Calculated properties

Formula; Symmetry; System; Theory; Remark; Result
scandium sesquiselenide; -; sheet, 2L, θ = 0°, Se aligned over a deeper Se atom; HSE06+D3; -; "calculated minimum vertical band gap 2.911 eV; binding energy per unit area between the two layers 0.227 J/m^2"
Zr2NiPdSn2; Pm; -; r2SCAN shifted to the HSE06 gap; -; "n(589 nm, E ⊥ ab) 4.52; RI at 589 nm (along a) 4.69; refractive index nb at 589 nm 4.74"
K2Zn2Si8O19; C2; -; r²SCAN; signs depend on the cell's orientation; "piezoelectric coefficient d34 1.6 pC/N; piezoelectric coefficient d36 0.8 pC/N"
Sb3O4F; P2/c; -; derived from diffusion Monte Carlo on cohesion (with LDA's fixed nodes) and from the RPA on formation and cohesion (on r2SCAN's orbitals); -; RPA underbinding in the cohesive energy 0.15 eV per atom
LiRh2Al; Fm-3m; on the lattice of MnRh2Al; LDA; -; minimum optical phonon frequency ω_min at the Γ point (imaginary modes negative) 151.6 cm^-1
Y3PSb2; P-3m1; -; LAK; -; electronic density of states near the Fermi level (within about 0.2 eV) 0.126 states/eV per atom
ScSiTe3; P-31m; -; HSE06+SOC; -; "Seebeck coefficient Sa of the undoped material at 600 K 100 μV/K; Seebeck coefficient Sa of the undoped material at 900 K 33 μV/K; intrinsic Seebeck coefficient along the c axis at 600 K 732 μV/K; intrinsic Seebeck coefficient along the c axis at 900 K 656 μV/K"
NbMoAs2; Imm2; (1,1) superlattice; r²SCAN; -; "electronic density of states near the Fermi level (within about 0.4 eV) 0.418 states/eV per atom; Voigt–Reuss–Hill shear modulus 104.2 GPa; E_Hill 262.8 GPa; Hill-averaged Poisson ratio 0.262; polycrystalline longitudinal sound velocity 6.216 km s⁻¹; transverse sound velocity vt of the polycrystalline aggregate 3.532 km s⁻¹"
full-Heusler Co2FeAl; -; (001) in-plane biaxial strain of -3%; r²SCAN; without LO-TO splitting; highest optical phonon frequency at Γ 382 cm^-1
Pd4InSe8; F-43m; -; r²SCAN; -; "palladium 4d occupation number per atom 8.8; Pd 4d-band center vs. EF (occupied states) -3.93 eV; indium 5s occupation number per atom 1.1; In 5s-band center vs. EF (occupied states) -6.57 eV; indium 5p occupation number per atom 1.6; selenium 4p occupation number per atom 4.3"
SnCl3; C2/m; -; LDA; -; minimum optical phonon frequency ω_min at the Γ point (imaginary modes negative) 34.63 cm^-1
TaN (11-20) (P-6m2)/NiPS3 (001) (C2/m) interface; -; -; r2SCAN+rVV10; this method failed a lab check: work of separation; work of separation (WoS) 1.41 J/m^2